Calculated properties

r²SCAN shifted to the HSE06 gap predicts that Mg3ReH7 [P6_3/mmc] has a refractive index at long wavelengths of 2.16, an electronic permittivity of 4.65, a refractive index at 589 nm of 2.23, a birefringence at long wavelengths of 0.034, a birefringence at 589 nm of 0.048 and a Abbe number of 21.

r²SCAN shifted to the HSE06 gap + spin-orbit coupling predicts that Li2HgI4 [I-42m] has a refractive index at long wavelengths of 2.06, an electronic permittivity of 4.23, a refractive index at 589 nm of 2.19, a birefringence at long wavelengths of 0.033, a birefringence at 589 nm of 0.045 and an onset of direct absorption at 1 per μm of 2.75 eV.